## Pb₂HgSSe₂ in #156
LDA (VWN) results
theoretical smallest direct gap: 0.403 eV

## Tl₃Ce₂US₆ in #12
r2SCAN+rVV10 results
nearest neighbours (U–S): 2.81 Å
nearest neighbours (Ce–S): 2.86 Å
nearest neighbours (Tl–S): 3.24 Å

## CdS in #186
r2SCAN+rVV10 and r2SCAN results
largest longitudinal e: 0.43 C/m²
largest longitudinal d: 9.0 pC/N
largest shear d: 14.9 pC/N
size of hydrostatic d: 0.1 pC/N
largest longitudinal g: 106 mV m/N
largest thickness coupling k2: 2.4 %

## TlCu2BrCl2 in P21/m
r2SCAN+rVV10 shifted to the HSE06 gap results
refractive index at 589 nm (nearly perpendicular to the ab plane): 2.13
refractive index at 589 nm (at 5° from a): 2.18
refractive index at 589 nm (along b): 2.18